* w-AlN, O_N defect: r2SCAN meta-GGA ε(+1/-1) − Ev 4.61 eV